Simulation summary

## ZnAl₂Se₄ in No. 25
HSEsol results
total magnetic moment: 0.00 μB/formula unit

## BaSrSbVO₆ in No. 216
PBE+U results
remark: another spin order may be lower
net moment: 2.0 μB per formula unit

## RhTe₆Br₃ in No. 167
r2SCAN+D4 results
total magnetic moment per formula unit: 0.00 μB

## RhSbAs in P21/c
r²SCAN results
net moment: 0.00 μB/formula unit

## Ba2UTaS6 in R-3m
r2SCAN+rVV10 results
magnetic moment: 0.00 μB per formula unit

## Li₁₂Hf₅Ni₂Cu₂₅ in No. 38
r²SCAN results
net magnetic moment per formula unit: 0.00 μB

## FrGaSiO₄ in No. 33
r2SCANh results
total spin moment: 0.00 μB per formula unit

## Ta₃Fe₈Sn in No. 160
r²SCAN results
remark: another spin order may be lower
magnetic moment: 15.45 μB per formula unit

## Ce2SeF4 in R-3m
HSE results
remark: other calculations of this phase find no net moment
magnetic moment: 2.00 μB per formula unit

## Pr₃Pd₂Ge₃ in No. 63
r²SCAN results
remark: 4f moments left out
net moment per formula unit: 0.00 μB

## Ni2P2O7 in C2/m
r²SCAN results
remark: other calculations of this phase find no net moment
total magnetic moment per formula unit: 4.00 μB

## Mn2TiSnO6 in R3
HSE results
total spin moment: 0.00 μB per formula unit